Calculations on SrO$_{3}$ (No. 41) with DFT-r2SCAN yield an elastic constant (C44) of 16.8 GPa, an elastic constant (C55) of 26.1 GPa and an elastic constant (C66) of 32.5 GPa.
With r²SCAN+rVV10 with HSE06 band edges, we obtain for Fe on Si's site in SiSeS (Cmmm) (in the growth that favours it most) (remark: further charges may be stable) a formation energy with Fermi level at valence band top (charge +2) of 1.75 eV, a formation energy with Fermi level at valence band top (charge +1) of 1.21 eV, a formation energy with Fermi level at valence band top (charge 0) of 1.30 eV, a formation energy with Fermi level at valence band top (charge -1) of 2.37 eV and a formation energy with Fermi level at valence band top (charge -2) of 5.34 eV.
Calculations on SrRhTeO$_{6}$ (No. 149) with DFT-r2SCAN yield a field gradient Vzz (Sr) of -5.42 ×10²¹ V/m², a field gradient's asymmetry (Sr) of 0.18, a quadrupole coupling size (Sr) of 40.0 MHz, a highest NQR line (Sr) of 6.64 MHz, a field gradient Vzz (Rh) of -18.4 ×10²¹ V/m² and a field gradient's asymmetry (Rh) of 0.22.
With DFT-r2SCAN, we obtain for Cs$_{2}$SnCl$_{4}$Br$_{2}$ (No. 139) a lowest optical phonon at the zone centre (negative if imaginary) of 37.30 cm⁻¹.
With r²SCAN+rVV10 with HSE06 band edges, we obtain for CuCl(110) deposited on AlGaN$_{2}$(100) [wurtzite (11-20)], fit 2 a valence offset (film less substrate) of 0.957 eV and a conduction offset (film less substrate) of -1.07 eV.
With r²SCAN+U, we obtain for Ac$_{2}$CuMnO$_{6}$ (No. 12) a density of 9.09 g/cm³.
Calculations on a Si atom occupying an Al lattice site (SiAl) in AuAlTe$_{2}$ (No. 72) (in the growth regime where the defect forms most readily) with r²SCAN+rVV10 with HSE06 band edges yield a formation energy with Fermi level at valence band top (charge +1) of -0.03 eV, a formation energy with Fermi level at valence band top (charge 0) of 1.14 eV and a formation energy with Fermi level at valence band top (charge -1) of 2.61 eV.
With r²SCAN+rVV10, we obtain for ScIrSbTe$_{5}$ (No. 11) a net moment of 0.00 μB per atom.
With SevenNet-l3i5+D3(BJ) (machine-learned potential), we obtain for ordered Rb$_{0.6}$Li$_{0.4}$I (No. 71) a lowest optical phonon at the zone centre (negative if imaginary) of 23.70 cm⁻¹.
With DFT-r2SCAN, we obtain for Zr$_{2}$Ti$_{5}$Co$_{2}$Pd (No. 127) an absorption of a small sphere in water (400 to 700 nm) of 12 μm²/μm³ and an absorption of a small sphere in water (700 to 1350 nm) of 4.8 μm²/μm³.
With DFT-r2SCAN, we obtain for CrMnFeGa (No. 119) an absorption of a small sphere in water (400 to 700 nm) of 14 μm²/μm³ and an absorption of a small sphere in water (700 to 1350 nm) of 4.0 μm²/μm³.
Calculations on superfluorous phase B (Mg$_{10}$Si$_{3}$O$_{14}$F$_{4}$) with r²SCAN+SOC yield a valence spin splitting of 0.00 meV, a valence spin splitting coefficient α of 0.00 eV Å, a conduction spin splitting of 0.00 meV and a conduction spin splitting coefficient α of 0.00 eV Å.
Calculations on Mo2SeS3 (P3m1) with r²SCAN+rVV10 yield a shear modulus of 38.6 GPa, a Young's modulus of 94.2 GPa, a Poisson ratio of 0.22, a density of 5.44 g/cm³, a hydrostatic bulk modulus of 40.6 GPa and a universal anisotropy index of 5.0.
With DFT-r2SCAN, we obtain for the (010) facet of Hf$_{2}$ZrCoCu$_{2}$Al$_{3}$ (No. 38) (16.7 Å slab) a density of states within about 0.2 eV of the Fermi level of 0.623 states/eV per atom.
Calculations on MoNiPt (No. 44) with DFT-r2SCAN yield a field gradient Vzz (Ni) of -2.59 ×10²¹ V/m² and a field gradient's asymmetry (Ni) of 0.72.
Calculations on BaCu$_{12}$Si$_{6}$ (No. 166) with DFT-r2SCAN yield a mean interband ε2 from 800 to 2500 nm of 43.
Calculations on NiAl on Ga2AsSb(110) with DFT-r2SCAN yield an interface energy of 1.23 J/m².
Calculations on LaPdGeN (No. 129) with PBEsol+DMFT yield a largest lasting moment of a d shell in the paramagnet of 0.013 μB and a largest instantaneous moment of a d shell of 0.737 μB.
Calculations on C$_{16}$H$_{20}$O$_{3}$S (No. 9) with r²SCAN+rVV10 yield an electron density of states mass of 6.2 m_e, an effective density of conduction states at 300 K of 3.9e+20 per cm³, a distance to the next conduction band of 0.00 eV, a hole mass of 5.7 m_e, a hole density of states mass of 10 m_e and an effective density of valence states at 300 K of 8.4e+20 per cm³.
Calculations on CrTaC$_{2}$ (No. 123) with DFT-r2SCAN yield a net moment of 0.61 μB per atom.
Calculations on TaZnAl$_{2}$ (No. 119) with DFT-HSE06 yield a calculated band gap of 0.00 eV.
With r²SCAN+rVV10, we obtain for amorphous As12Te50Se38 (remark: a learned potential made the glass) a harmonic heat capacity (500 K) of 0.240 J/(g K) and a harmonic heat capacity (600 K) of 0.241 J/(g K).
With DFT-r2SCAN, we obtain for Ta$_{3}$AgAl$_{2}$C (No. 227) a volume of 14.8 Å³ per atom.
With DFT-r2SCAN, we obtain for BaAgF5 (P-1) an energy above hull of 7 meV/atom, a cohesive energy of 3.84 eV/atom and a density of 5.30 g/cm³.